Simulation summary

r²SCAN+rVV10 gives Se₀.₃₉S₀.₂₈Si₀.₁₈Te₀.₁₅ glass (remark: a learned potential made the glass; its conductivities tend to be high) a κ_min (Cahill-Pohl, 300 K) of 0.27 W/m-K, a glass-limit thermal conductivity from Cahill's formula for T ≫ Θ_D of 0.27 W/m-K, a longitudinal sound velocity v_l of 2.28 km/s and a transverse sound speed c_T of 1.20 km/s.
r²SCAN+rVV10 gives Se₀.₅₆Si₀.₄₄ glass (remark: a learned potential made the glass; its conductivities tend to be high) a κ_min (Cahill-Pohl, 300 K) of 0.36 W/m-K, a glass-limit thermal conductivity from Cahill's formula for T ≫ Θ_D of 0.37 W/m-K, a longitudinal sound velocity v_l of 2.97 km/s and a transverse sound speed c_T of 1.70 km/s.
r²SCAN+rVV10 gives silicon zirconium oxynitride glass (Zr/(Si+Zr) = 0.16, N/(N+O) = 0.57) (remark: a learned potential made the glass) a κ_min (Cahill-Pohl, 300 K) of 1.3 W/m-K, a glass-limit thermal conductivity from Cahill's formula for T ≫ Θ_D of 1.7 W/m-K, a longitudinal sound velocity v_l of 7.60 km/s and a transverse sound speed c_T of 4.34 km/s.
r²SCAN+rVV10 predicts that amorphous Ge50Si20Se30 (remark: a learned potential made the glass; its conductivities tend to be high) has a κ_min (Cahill-Pohl, 300 K) of 0.54 W/m-K, a glass-limit thermal conductivity from Cahill's formula for T ≫ Θ_D of 0.57 W/m-K, a longitudinal sound velocity v_l of 3.99 km/s and a transverse sound speed c_T of 2.32 km/s.
r²SCAN+rVV10 gives Nb₀.₇₂Ge₀.₁₄Zr₀.₁₄O₂.₃₆ glass (remark: a learned potential made the glass) a κ_min (Cahill-Pohl, 300 K) of 0.83 W/m-K, a glass-limit thermal conductivity from Cahill's formula for T ≫ Θ_D of 0.91 W/m-K, a longitudinal sound velocity v_l of 4.55 km/s and a transverse sound speed c_T of 2.57 km/s.
r²SCAN+rVV10 predicts that boron-hydrogen glass (56 at.% B and 44 at.% H, density 1.771 g/cm³) (remark: a learned potential made the glass; the glass is under strong stress) has a κ_min (Cahill-Pohl, 300 K) of 2.0 W/m-K, a glass-limit thermal conductivity from Cahill's formula for T ≫ Θ_D of 3.6 W/m-K, a longitudinal sound velocity v_l of 10.2 km/s and a transverse sound speed c_T of 5.61 km/s.
r²SCAN+rVV10 predicts that Se₀.₄₉Ge₀.₃As₀.₂₁ glass (remark: a learned potential made the glass; its conductivities tend to be high) has a κ_min (Cahill-Pohl, 300 K) of 0.33 W/m-K, a glass-limit thermal conductivity from Cahill's formula for T ≫ Θ_D of 0.33 W/m-K, a longitudinal sound velocity v_l of 2.61 km/s and a transverse sound speed c_T of 1.46 km/s.
r²SCAN+rVV10 gives S₀.₅₈Te₀.₁₉Sb₀.₁₈Ge₀.₀₅ glass (remark: a learned potential made the glass; its conductivities tend to be high) a κ_min (Cahill-Pohl, 300 K) of 0.30 W/m-K, a glass-limit thermal conductivity from Cahill's formula for T ≫ Θ_D of 0.30 W/m-K, a longitudinal sound velocity v_l of 2.46 km/s and a transverse sound speed c_T of 1.33 km/s.